According to r²SCAN+rVV10 shifted to the HSE06 gap, Ca6Sb3P in P21/c has a refractive index n (λ → ∞) of 2.85, an optical permittivity ε_opt of 8.12, an index of refraction n for 589 nm light of 3.94, a long-wavelength Δn of 0.064, a birefringence value (Δn) at λ = 589 nm of 0.365 and an energy at which direct absorption first reaches 1 per micrometre of 1.88 eV.
At the r2SCAN level, TiNbMoCo in No. 216 shows a G-modulus of 89.1 GPa, a tensile modulus of 230 GPa, a Poisson's ratio σ of 0.29, a crystal density of 8.18 g cm⁻³, a K of 186 GPa and a Ranganathan–Ostoja-Starzewski anisotropy index of 0.17.
According to r2SCAN, Sc2Ni6C in Fm-3m has a mean Bader atomic volume of scandium of 9.6 Å3, a mean Bader atomic volume of nickel of 12.9 Å3 and a mean Bader atomic volume of carbon of 8.3 Å3.
According to PBEsol, ZrAuCuIn in F-43m has a formation energy from the elements of -0.37 eV/atom.